YZrSb (P4/nmm, No. 129) | optB88-vdW | ΔHf: -0.8 eV/atom
CrNiP2 (Pmc21, No. 26) | DFT (r2SCAN) | magnetic moment: 0.0 μB per atom
Ca4ZnAl (P4/mmm, No. 123) | DFT (PBEsol) | softest optical mode frequency at q = 0 (negative if unstable): 59.12 cm⁻¹
Cs2LiAsO4 (Cmc21, No. 36), T = 300 K | DFT (r2SCAN) | Λ_median of heat-carrying phonons: 11 nm | median group velocity vg of the heat carriers: 1.6 km s⁻¹ | median lifetime of heat-carrying phonons: 6.1 ps
AgMn2(PO4)2 (P-1, No. 2) | r2SCAN+U | shear modulus of elasticity: 30 GPa | elastic modulus (E): 80 GPa
Zn2Ga2O5 (R3m, No. 160), interstitial Fe atom (Fe_{i}) | r2SCAN, against HSE06's band edges | depth ΔE of the deepest defect level from the closer of Ec and Ev: 1.33 eV
Ba4FeOs2O12 (R-3m, No. 166) | DFT (r2SCAN) | local magnetic moment on Fe: 3.84 μB | local magnetic moment on Os: -0.55 μB
MnRh2Ir8 (C2/m, No. 12) | r2SCAN+SOC | μ₀M_spin: 0.16 T
Zr3Rh4P4 (Immm, No. 71) | DFT (r2SCAN) | absorptive part of the interband relative permittivity at 0.5 eV: 50 | absorptive part of the interband relative permittivity at 0.75 eV: 37 | absorptive part of the interband relative permittivity at 1 eV: 28 | absorptive part of the interband relative permittivity at 1.25 eV: 22 | absorptive part of the interband relative permittivity at 1.5 eV: 22 | absorptive part of the interband relative permittivity at 2 eV: 23
ordered Ba0.25Sr0.25Ca0.5Au (R-3m, No. 166) | DFT (r2SCAN) | N(EF): 0.56 per eV per atom
UO3 (C2/c, No. 15) | G0W0 with spin-orbit coupling | calculated Eg: 3.8 eV [expt.: UO3 (phase not stated): band gap = 2.3 eV]
Sr2Cu6Sb5 (I4/mmm, No. 139) | DFT (r2SCAN) | N(EF): 0.23 per eV per atom
RbO3 (P21, No. 4) | hybrid DFT (HSE06) | calculated lowest direct bandgap: 3.40 eV
Li2OsO4 (P-1, No. 2) | DFT (r2SCAN) | mean atoms-in-molecules (AIM) charge on Li: 0.90 e | mean atoms-in-molecules (AIM) charge on Os: 2.53 e | mean atoms-in-molecules (AIM) charge on O: -1.08 e
TlAuPuSe3 (Cmcm, No. 63) | r2SCAN+rVV10 shifted to the HSE06 gap | refractive index n (λ → ∞): 3.66 | electronic dielectric constant: 13.4 | 589 nm refractive index: 2.82 | optical birefringence (λ → ∞): 0.591 | birefringence at a wavelength of 589 nm: 0.828 | direct-transition absorption onset at α = 1 × 10⁴ cm⁻¹: 0.80 eV
KCdUCl6 (P-31c, No. 163) | r2SCAN+U | E above hull: 42 meV/atom | theoretical density: 3.47 g/cc
La2PtPdP2 (P-6m2), -2% biaxial strain in the (0001) plane | DFT (r2SCAN) | lattice strain perpendicular to the (0001) planes: 2.051 %
TaNb14Pt (Cmmm, No. 65) | DFT (r2SCAN) | Ta 5d electron count per atom (filled states): 4.0 | band center ε_5d − EF of occupied Ta states: -1.69 eV | Nb 4d electron count per atom (filled states): 4.2 | band center ε_4d − EF of occupied Nb states: -1.72 eV | Pt 5d electron count per atom (filled states): 8.7 | band center ε_5d − EF of occupied Pt states: -4.23 eV
Cd2Cu2SiGe (P-6m2) | DFT (PBEsol) (remark: doubtful) | lattice parameter c: 6.879 Å
VW2MnB4 (Pmm2, No. 25) | DFT (r2SCAN) | absorptive part of the interband relative permittivity at 3 eV: 15 | absorptive part of the interband relative permittivity at 5 eV: 12
Pb2ZrTiO6 (Pmm2), F substituting for O (next to 2 Ti), 8.33% F | DFT (PBEsol) | total magnetic moment per cell: 0.957 μB | largest local magnetic moment (spin contribution): 0.485 μB
CeCu6O8Br (Fm-3m, No. 225) | DFT (r2SCAN) | plasma frequency: 0.79 eV | root-mean-square Fermi velocity: 1.85 ×10⁵ m/s | ρλ: 163 ×10⁻¹⁶ Ω m² | transport spin polarisation: 100 %
RhPd5Al6 (Cmmm, No. 65) | DFT (r2SCAN) | PDOS(EF) of rhodium 4d orbitals per eV per atom of Rh: 0.65 | PDOS(EF) of palladium 4d orbitals per eV per atom of Pd: 0.23 | PDOS(EF) of aluminum 3p orbitals per eV per atom of Al: 0.30
MgCuAs (P4/nmm), Ge on As's site | hybrid DFT (HSE06) | acceptor ionization energy (0/-): 0.00 eV | charge-state transition level (0/-) under the CBM: 0.23 eV